We ran r2SCAN+U on iron(II) oxide (FeO) [P4_2/mmc] and found that its volume of the conventional unit cell (4 atoms) is 48.76 Å³ and its volume per atom is 12.19 Å³.
When CaNiAsN [P4/nmm] is calculated with r2SCAN+rVV10, the unit-cell volume (Z = 2) is 116.8 Å³.
We ran r²SCAN on ScIn3O3 [Cm] and found that its cell volume is 505.7 Å³ and its number of formula units Z is 4.
We ran r2SCAN+rVV10 on HgCdCr2O8 [C2/m] and found that its cell volume V (24 atoms) is 342.7 Å³.
When Mg2In5 [I4/mmm] is calculated with r²SCAN, the cell volume (28 atoms) is 709.2 Å³.
We ran PBEsol+D3(BJ) on In2PAs [P-4m2] and found that its volume of the unit cell is 106.0 Å³ and its number of formula units Z is 1.
When Ca4Ga2Al [R-3m] is calculated with PBEsol, the unit cell volume (hexagonal axes) is 568.0 Å³, the number of atoms in the cell is 21 and the volume per atom is 27.05 Å³.
We ran r²SCAN on ZrCuGe [Pnma] and found that its volume of the conventional unit cell (12 atoms) is 193.3 Å³ and its volume per atom is 16.11 Å³.
When FrNaLiP [Pmn2_1] is calculated with HSE06, the unit cell volume is 235.0 Å³ and the number of formula units Z is 2.
When thorium oxytelluride (ThOTe) [P4/nmm] is calculated with r2SCAN+D4, the volume of the unit cell is 130.9 Å³, the number of atoms in the cell is 6 and the volume per atom is 21.82 Å³.
When Hf3V2C2N3 [R3m] is calculated with PBEsol, the unit-cell volume (hexagonal axes) is 316.1 Å³ and the number of formula units Z is 3.
We ran HSE06 on Pb3Se2S [Cmcm] and found that its unit cell volume is 691.2 Å³ and its number of atoms in the cell is 24.
When Cu2InAlO4 [P2/m] is calculated with PBE+U, the unit-cell volume is 98.08 Å³ and the number of formula units Z is 1.
We ran PBEsol on Sn4S2SeTe [Pmmm] and found that its unit cell volume (8 atoms) is 210.6 Å³.
When Ba2HfZrN4 [I-4] is calculated with optB88-vdW, the volume of the conventional unit cell (16 atoms) is 315.0 Å³ and the volume per atom is 19.69 Å³.
When ZrAlC2 [P4/mmm] is calculated with PBEsol, the cell volume V (Z = 1) is 45.99 Å³.
When CdZnSSe [P3m1] is calculated with LDA, the cell volume V (12 atoms) is 276.7 Å³ and the volume per atom is 23.06 Å³.
We ran MACE-MPA-0 (machine-learned potential) on Sc3Al2N5 [I4/mmm] and found that its unit cell volume is 209.8 Å³ and its number of formula units Z is 2.
We ran PBEsol on AuIn [R-3m] and found that its volume of the unit cell (hexagonal axes, 6 atoms) is 128.7 Å³.
When MgAl2GeAs4 [I-42m] is calculated with r2SCAN+rVV10, the unit cell volume (Z = 2) is 376.2 Å³.
When Hf2Zr3TaCu2 [I4mm] is calculated with r2SCAN+SOC, the cell volume is 309.4 Å³, the number of atoms in the cell is 16 and the volume per atom is 19.34 Å³.
We ran r2SCAN+rVV10 on W2CrSe4Te2 [P3m1] and found that its conventional cell volume (9 atoms) is 202.1 Å³ and its volume per atom is 22.46 Å³.
When CdHgZn2S4 [P3m1] is calculated with PBEsol+D3(BJ), the cell volume (16 atoms) is 349.6 Å³.
We ran RPBE on bismuth copper oxyselenide (BiCuOSe) [P4/nmm] and found that its conventional cell volume is 147.1 Å³, its number of formula units Z is 2 and its volume per atom is 18.39 Å³.
We ran PBEsol on RbRuHgAs [P4/nmm] and found that its volume of the unit cell (Z = 2) is 207.0 Å³ and its volume per atom is 25.87 Å³.
When cadmium selenate (CdSeO4) [Pmn2_1] is calculated with PBEsol, the volume of the unit cell (12 atoms) is 162.3 Å³.
When TiSn3Se8 [C2/m] is calculated with PBE+D3(BJ), the cell volume is 582.9 Å³, the number of formula units Z is 2 and the volume per atom is 24.29 Å³.
When PdNiAuIn2 [P3m1] is calculated with r²SCAN, the conventional cell volume (Z = 2) is 182.0 Å³.
When HfNbN2 [Pmma] is calculated with vdW-DF-cx, the cell volume V (8 atoms) is 88.53 Å³ and the volume per atom is 11.07 Å³.
We ran SCAN on VO2 [P21/c] and found that its unit-cell volume is 131.2 Å³, its number of formula units Z is 4 and its volume per atom is 10.93 Å³.
When In2AlAs3 [Cm] is calculated with PBEsol, the unit cell volume is 261.5 Å³ and the number of formula units Z is 2.
We ran PBE on Cs2Pt2Pb [Immm] and found that its unit cell volume is 344.7 Å³ and its number of formula units Z is 2.